DFT results

- (NH4)2Mg3(SO4)3(OH)2·2H2O (Cmc21): r2SCAN+rVV10 number of electrons in occupied 2p states per O atom 5.0, barycentre of the filled part of the O 2p band referenced to the valence band edge Ev -2.87 eV